Calculated properties

compound  symmetry  functional  remark  result
Ag3AsS3  R3c  LDA  -  unit cell volume (hexagonal axes) 809.6 Å³; number of atoms in the cell 42
Ti2Si2O7  P-1  r2SCAN+U  -  unit cell volume 122.0 Å³; number of atoms in the cell 11
PtSnS2Te2  P2/m  r2SCAN+D3(BJ)  -  unit cell volume (Z = 1) 154.4 Å³
OsK2O2F4  C2/m  HSE06  doubtful: two programs disagree under PBEsol  unit cell volume 280.2 Å³; number of atoms in the cell 18
Ag6Pd  R-3m  r2SCAN  -  unit cell volume (hexagonal axes) 357.2 Å³; number of formula units Z 3
MoNb3TmS8  Cmcm  r2SCAN  -  unit cell volume (52 atoms) 1034 Å³; volume per atom 19.89 Å³
Al5In2Sb7  I-4m2  PET-OMat-S+D3(BJ) (machine-learned potential)  -  unit cell volume 859.2 Å³; number of formula units Z 2; volume per atom 30.69 Å³
SnCd2Sc  P4/mmm  r2SCAN  -  unit cell volume 86.92 Å³; number of atoms in the cell 4
VMnCuO4  Imma  r2SCAN  -  unit cell volume (Z = 4) 311.4 Å³
bcc Bi  -  SevenNet-0 (machine-learned potential)  -  unit cell volume 63.58 Å³; number of atoms in the cell 2; volume per atom 31.79 Å³
HgBaS2  R-3m  PBEsol  -  unit cell volume (hexagonal axes, 12 atoms) 453.4 Å³
Nb3O5  Cc  r2SCAN  -  unit cell volume (32 atoms) 379.5 Å³; volume per atom 11.86 Å³